Crystal & Symmetry & System & Theory & Remark & Result \\
\hline
K3SmDy2S6 & C2/m & - & r2SCAN+rVV10 & 4f levels left out & distance to the convex hull 1 meV per atom; calculated density 4.21 g/cm³ \\
Sr7Sc2Hf4V2As2O17 & I4/mmm & double counting: following, bands: pbesol, kelvin: 600 & PBEsol+DMFT at 600 K & - & minimum of the magnetic-ion character at the VBM and at the CBM (DMFT, 0 if gapless or if the gap is set by a wide band) 0.00 % \\
Y5Ge3 & P63/mcm & at 3 GPa & rSCAN & - & DOS within ~0.4 eV of EF 0.525 states/eV per atom \\
Ti5WSn2 & I4/mmm & - & r²SCAN & - & interband part of Im ε(ω) at a photon energy of 3 eV 18; interband part of Im ε(ω) at a photon energy of 5 eV 11 \\
(110) Fe4CoAl surface & P4/mmm & - & r²SCAN & - & surface energy per unit area 2.25 J/m² \\
Sr2ScAlS5 & Cmc21 & - & r²SCAN & - & static relative permittivity 13.0 \\
(100) BaPtGa3 surface & I4mm & d_slab = 8.9 Å & r2SCAN+D3(BJ)+SOC & - & theoretical bandgap energy 0.00 eV \\
Mg3SSe2 & Immm & +2% biaxial strain in the (001) plane & r²SCAN & - & lowest optical phonon frequency at Γ (imaginary shown as negative) 100.8 cm-1; orientation-averaged phonon thermal conductivity at 300 K 4.023 W/m-K; lattice thermal conductivity (κxx + κyy + κzz)/3 at 300 K with one isotope per element 4.064 W/m-K \\
BaHgO2 & R-3m & - & r2SCAN+rVV10 & - & calculated density 6.56 g/cm³; energy above the convex hull of competing phases -130 meV per atom; cohesive energy per atom 3.94 eV atom⁻¹ \\
TaNbIr2Ge2 & Pm & - & r²SCAN & - & distance to the convex hull 0.0 meV per atom; cohesive energy per atom 6.78 eV atom⁻¹; calculated density 12.45 g/cm³; formation energy per atom including spin-orbit coupling -0.716 eV atom⁻¹ \\
Hf11Ga10 & I4/mmm & - & r²SCAN & - & Hf 5d PDOS per atom integrated over occupied states 3.0; barycentre of the filled part of the Hf 5d band referenced to the Fermi energy -1.96 eV; Ga 4s PDOS per atom integrated over occupied states 1.0; barycentre of the filled part of the Ga 4s band referenced to the Fermi energy -6.79 eV; Ga 4p PDOS per atom integrated over occupied states 2.4; barycentre of the filled part of the Ga 4p band referenced to the Fermi energy -2.69 eV \\
In0.3125Ga0.6875P0.4375Sb0.5625/Zn0.375Cd0.625Se interface on a (110) InP substrate & - & - & HSE06+SOC & - & valence band discontinuity ΔEv (positive if higher in In0.3125Ga0.6875P0.4375Sb0.5625) 1.236 eV; theoretical band gap Eg of In0.3125Ga0.6875P0.4375Sb0.5625 0.860 eV; theoretical band gap Eg of Zn0.375Cd0.625Se 1.631 eV \\